At the r2SCAN level, Ag6Zn3In (space group P21/m, No. 11) shows an energy above hull of 27 meV/atom, a cohesive energy of 2.43 eV/atom, a states at Fermi level of 0.26 per eV per atom, an unenhanced Sommerfeld coefficient of 6.1 mJ/(mol K²) and a density of 9.52 g/cm³. According to PBEsol+DMFT, Fe2Sb3 (space group R-3c, No. 167) (biaxial ε_∥ = +1.5%, (0001) plane) has an electronic heat capacity coefficient γ of 17.415 mJ/(mol K²). According to r2SCAN, Sc4C2PS (space group P-6m2, No. 187) has an energy above hull of 97 meV/atom, a cohesive energy of 5.96 eV/atom, a states at Fermi level of 0.15 per eV per atom, an unenhanced Sommerfeld coefficient of 2.72 mJ/(mol K²) and a density of 3.58 g/cm³. According to PET-MAD, harmonic, at constant volume, on a structure that the potential relaxed and DFT didn't, Ir3BSb (space group P-1) has a harmonic heat capacity at 298 K by a learned potential of 110.0 J/(mol K). According to r2SCAN, Y11Mg9Ni4 (space group Cmmm, No. 65) has an energy above hull of 5 meV/atom, a cohesive energy of 3.51 eV/atom, a states at Fermi level of 0.92 per eV per atom, an unenhanced Sommerfeld coefficient of 51.8 mJ/(mol K²) and a density of 4.04 g/cm³. At the r2SCAN+rVV10 level, Ba3ThSe7 (space group Imm2, No. 44) shows an isochoric heat capacity (50 K) of 135 J/(mol K), an isochoric heat capacity (100 K) of 218 J/(mol K), an isochoric heat capacity (200 K) of 257 J/(mol K), an isochoric heat capacity (298 K) of 266 J/(mol K), an isochoric heat capacity (600 K) of 273 J/(mol K) and an isochoric heat capacity (1000 K) of 274 J/(mol K). At the PET-MAD, harmonic, on a structure that the potential relaxed and DFT didn't level, AlSnTaO6 (space group P321, No. 150) shows a ratio of the lowest phonon gap's upper edge to its lower (1 if there is no gap) by a learned potential of 1.01, a zero-point energy by a learned potential of 76.8 meV per atom and a vibrational entropy at 298 K by a learned potential of 141.3 J/(mol K). At the harmonic phonons (r2SCAN+U, with PBEsol+U's Born charges) level, Li3CrF6 (space group P21/c, No. 14) shows a ratio of the lowest phonon gap's upper edge to its lower (1 if there is no gap) by r2SCAN+U of 1, a zero-point energy by r2SCAN+U of 58.9 meV per atom, a vibrational entropy at 298 K by r2SCAN+U of 199 J/(mol K) and a harmonic heat capacity at 298 K by r2SCAN+U of 202 J/(mol K). At the r2SCAN, harmonic, at constant volume level, Nb4N5 (space group I4/m, No. 87) shows a harmonic heat capacity at 298 K by r2SCAN of 167.4 J/(mol K). At the r2SCAN level, KCa(CO3)F (space group P-6m2, No. 187) shows an isochoric heat capacity (50 K) of 31.5 J/(mol K), an isochoric heat capacity (100 K) of 76.3 J/(mol K), an isochoric heat capacity (200 K) of 110.6 J/(mol K), an isochoric heat capacity (298 K) of 126.7 J/(mol K), an isochoric heat capacity (600 K) of 152.6 J/(mol K) and an isochoric heat capacity (1000 K) of 164.5 J/(mol K). At the r2SCAN, harmonic level, Sc6OsSb2 (space group P-62m, No. 189) (element: Os) shows a ratio of the lowest phonon gap's upper edge to its lower (1 if there is no gap) by r2SCAN of 1.09, a zero-point energy by r2SCAN of 28.8 meV per atom, a vibrational entropy at 298 K by r2SCAN of 319.5 J/(mol K), a mean frequency of Os's vibrations by r2SCAN of 80 cm⁻¹, a mean force constant of Os by r2SCAN of 102 N/m and a root-mean-square displacement of Os along one axis at 0 K by r2SCAN of 0.0392 Å. At the r2SCAN level, CaFeRhP2 (space group I-4m2) shows an energy above hull of 38 meV/atom, a cohesive energy of 4.68 eV/atom, a states at Fermi level of 0.52 per eV per atom, an unenhanced Sommerfeld coefficient of 6.15 mJ/(mol K²) and a density of 5.58 g/cm³. According to r2SCAN, Zn3GaCr8S16 (space group R3m, No. 160) has a vibrational entropy (50 K) of 36 J/(mol K), a vibrational entropy (100 K) of 160 J/(mol K), a vibrational entropy (200 K) of 451 J/(mol K), a vibrational entropy (298 K) of 680 J/(mol K), a vibrational entropy (600 K) of 1134 J/(mol K) and a vibrational entropy (1000 K) of 1484 J/(mol K). At the PBEsol+DMFT level, HfVNi2Ge4 (space group P4mm, No. 99) shows an electronic heat capacity coefficient γ of 26.920 mJ/(mol K²). According to r2SCAN, CaCoCH (space group P4/nmm, No. 129) has an energy above hull of 92 meV/atom, a cohesive energy of 4.44 eV/atom, a states at Fermi level of 0.23 per eV per atom, an unenhanced Sommerfeld coefficient of 2.16 mJ/(mol K²) and a density of 4.12 g/cm³. At the r2SCAN level, WIr2Zn2 (space group Cmmm, No. 65) shows an energy above hull of 61 meV/atom, a cohesive energy of 5.28 eV/atom, a states at Fermi level of 0.39 per eV per atom, an unenhanced Sommerfeld coefficient of 4.60 mJ/(mol K²), a density of 15.61 g/cm³ and a formation energy with spin-orbit coupling of -0.235 eV/atom.